| compound | symmetry | theory | result |
|---|---|---|---|
| Ti2VSiP5 | C2/m | r2SCAN+rVV10 | unit cell volume (36 atoms) 537.8 Å³ |
| AlNi | Pnma | LDA | cell volume V 91.47 Å³; number of atoms in the cell 8 |
| Ag2CdGeS2Te2 | C2 | PET-OMat-S (machine-learned potential) | unit cell volume 451.6 Å³; number of atoms in the cell 16; volume per atom 28.23 Å³ |
| Ir7Ta | P4/mmm | r2SCAN | unit cell volume (8 atoms) 116.4 Å³ |
| KLaO6Ti2 | P4/mmm | PBE | unit cell volume 121.8 Å³; number of atoms in the cell 10; volume per atom 12.18 Å³ |
| ZrSeTe | P3m1 | r2SCAN+rVV10 | unit-cell volume 85.40 Å³; number of atoms in the cell 3; volume per atom 28.47 Å³ |
| TiCd2 | P6/mmm | MACE-MPA-0 (machine-learned potential) | conventional cell volume 58.71 Å³; number of formula units Z 1 |
| Ag2AlBa2 | Immm | HSE12s | conventional cell volume (Z = 2) 315.1 Å³ |
| Ba2O6TaZr | Fm-3m | rMS-RPBEl | volume of the unit cell 581.6 Å³; number of formula units Z 4 |
| Li2O | Pn-3m | PBEsol | conventional cell volume (Z = 2) 72.21 Å³ |
| Y2Zn17 | R-3m | r2SCAN | volume of the conventional unit cell (hexagonal axes) 884.1 Å³; number of atoms in the cell 57 |
| O4SiSn | Pmn21 | rigid-ion Morse (force field) | volume of the unit cell 121.5 Å³; number of formula units Z 2 |